First-principles data

Calculations on inverse trirutile Cr<sub>2</sub>WO<sub>6</sub> (space group P4<sub>2</sub>/mnm) with r2SCAN+rVV10 yield a net magnetic moment μ of 0.0 Bohr magnetons per atom.

Calculations on the nickel gallium aluminum oxide NiGaAlO<sub>4</sub> (space group P4<sub>1</sub>22) with Boltzmann equation in r2SCAN+U+rVV10 yield a relative contribution of phonon coherences to the lattice thermal conductivity at 300 K (BTE, r2SCAN+U) of 1.29 % and a mean relative phonon linewidth at 300 K (BTE, r2SCAN+U) of 0.68 %.

Calculations on the strontium niobium oxide Sr<sub>3</sub>Nb<sub>2</sub>O<sub>7</sub> (space group I4/mmm) with r2SCAN yield a density of electronic states at ε<sub>F</sub> of 0.21 per eV per atom.

Calculations on the Co-Pd-Pt compound CoPd<sub>2</sub>Pt<sub>6</sub> (space group P-6m2) with r2SCAN+SOC yield a magnetocrystalline anisotropy energy per unit volume of 3.42 MJ/m³ and a MCA energy of 2.9 meV per magnetic atom.

With r2SCAN+rVV10 with HSE06 band edges, we obtain for monolayer antimonene contacted by tantalum(110) (remark: this method failed a lab check: a barrier's change between two contacts, against spectra) a Schottky barrier to the conduction band of 0.789 eV and a Schottky barrier to the valence band of 0.681 eV.

Calculations on the Mn-Pd compound MnPd<sub>7</sub> (space group Fm-3m) with MACE-MPA-0 (machine-learned potential) (remark: not the ground state) yield a polycrystalline longitudinal elastic wave velocity v<sub>l</sub> of 4.455 km/s, a polycrystalline transverse sound velocity of 2.209 km/s and a θ<sub>D</sub> from the mean sound velocity of 296.3 K.

Calculations on the potassium thallium tin bromide K<sub>3</sub>Tl<sub>3</sub>SnBr<sub>8</sub> (space group R-3m) with r2SCAN+rVV10 yield a mean net atomic charge of K from Bader analysis of 0.84 e, a mean net atomic charge of Tl from Bader analysis of 0.68 e, a mean net atomic charge of Sn from Bader analysis of 1.18 e and a mean net atomic charge of Br from Bader analysis of -0.72 e.

Calculations on a Te vacancy defect (Vac<sub>Te</sub>) in CoGeTe (space group Pbca) with r2SCAN with HSE06 band edges yield a ZPL energy for electron capture by the +1 charge state of 0.51 eV, a relaxation energy for electron capture in charge state +1 of 0.07 eV, a PL peak position for radiative electron capture by the +1 charge state of 0.44 eV and a full width at half maximum of the emission band at 300 K for electron capture at charge +1 of 0.14 eV.

With r2SCAN, we obtain for fcc In a PDOS(E<sub>F</sub>) of indium 5s orbitals per eV per atom of In of 0.14 and a PDOS(E<sub>F</sub>) of indium 5p orbitals per eV per atom of In of 0.28.

With r2SCAN, we obtain for the cesium silver vanadium oxide CsAg<sub>2</sub>VO<sub>4</sub> (space group I-42m) an O 2p orbital occupancy per atom of 4.9 and a centroid of the occupied O 2p PDOS (E<sub>VBM</sub> = 0) of -3.02 eV.

Calculations on negative charge carriers (e⁻) in ordered Mg<sub>0.5</sub>Zn<sub>0.5</sub>Se<sub>0.5</sub>S<sub>0.5</sub> (space group R3m) with HSE06+SOC yield a (PF/τ)_max (300 K) of 1.7 ×10¹⁰ W/(m K² s), a (PF/τ)_max (600 K) of 4.8 ×10¹⁰ W/(m K² s) and a (PF/τ)_max (900 K) of 8.6 ×10¹⁰ W/(m K² s).

Calculations on NiW<sub>3</sub>(PO<sub>4</sub>)<sub>6</sub> (space group P1) with HSE06 yield a calculated band-gap energy of 1.2 eV.

With rVV10, we obtain for a 2D sheet of cobalt selenide CoSe (bilayer, 0° twist, Se atop Se) a DOS within ~0.2 eV of E<sub>F</sub> of 1.042 states/eV per atom and an interlayer binding energy E<sub>b</sub> of the two sheets of 0.396 J/m2.

With r2SCAN+SOC, we obtain for hole transport in gallium telluride Ga<sub>2</sub>Te<sub>3</sub> (space group I4<sub>1</sub>md) (remark: The undoped crystal's own electrons and holes change the coefficient by 10 μV/K or more up to 10¹⁸ per cm³ at 900 K, and the second set's often at heavier doping and lower temperature too. Those values hang on the gap, and on giving electrons and holes the same relaxation time. r2SCAN usually makes a gap too narrow. HSE06 gives these bands a gap of 1.41 eV) a (PF/τ)_max (300 K) of 4.3 ×10¹⁰ W/(m K² s), a (PF/τ)_max (600 K) of 14 ×10¹⁰ W/(m K² s) and a (PF/τ)_max (900 K) of 25 ×10¹⁰ W/(m K² s).

With r2SCAN, we obtain for Ag5Zn2Al (space group Pbam) a PDOS(E<sub>F</sub>) of silver 4d orbitals per eV per atom of Ag of 0.040, a PDOS(E<sub>F</sub>) of zinc 3d orbitals per eV per atom of Zn of 0.005 and a PDOS(E<sub>F</sub>) of aluminum 3p orbitals per eV per atom of Al of 0.44.

Calculations on the (101) surface plane of rhenium aluminum silicide ReAlSi (space group I4mm) with r2SCAN (remark: may be polar) yield a surface formation energy of 2.7 J/m2.